Calculated properties

BaO2 [Immm] | HSE06 | unit cell volume: 109.7 Å³ | number of formula units Z: 2
ZnIn16Ge7Te32 [I-4] | HSEsol | cell volume V: 3914 Å³ | number of atoms in the cell: 112 | volume per atom: 34.95 Å³
HgMgCd4Se4Te2 [Pmm2] | r2SCAN0+SOC | unit cell volume: 361.5 Å³ | number of formula units Z: 1
TiTaAl6 [Cmmm] | PBEsol | cell volume V (16 atoms): 249.5 Å³ | volume per atom: 15.59 Å³
rutile SnO2 | PBE | conventional cell volume: 75.46 Å³ | number of formula units Z: 2 | volume per atom: 12.58 Å³
CoPb2TeO6 [R-3] | HSE06 | unit cell volume (hexagonal axes): 386.1 Å³ | number of formula units Z: 3
RuLaSi3 [I4mm] | r²SCAN | conventional cell volume (Z = 2): 181.2 Å³ | volume per atom: 18.12 Å³
chalcopyrite InCuTe2 | PBEsol | unit cell volume: 473.0 Å³ | number of formula units Z: 4
ScAlN2 [R-3m] | rev-vdW-DF2 | conventional cell volume (hexagonal axes): 118.8 Å³ | number of formula units Z: 3
ZrHfCAs [P3m1] | RPBE | unit-cell volume: 66.76 Å³ | number of atoms in the cell: 4 | volume per atom: 16.69 Å³
SnGeS2 [Cc] | vdW-DF-C09 | cell volume V: 709.1 Å³ | number of formula units Z: 8
Ta3VCN3 [P3m1] | HSE06 | volume of the conventional unit cell: 82.39 Å³ | number of atoms in the cell: 8 | volume per atom: 10.30 Å³
RuNiF6 [R-3] | r2SCAN+U | unit-cell volume (hexagonal axes, Z = 3): 290.2 Å³
Nb4TaS4 [Pm] | r²SCAN | unit-cell volume (Z = 2): 288.0 Å³
Ru [Cmcm] | PET-OMat-S (machine-learned potential) | unit cell volume: 55.08 Å³ | number of atoms in the cell: 4
CsH2AsO4 [P21/m] | PBE | unit cell volume (16 atoms): 268.9 Å³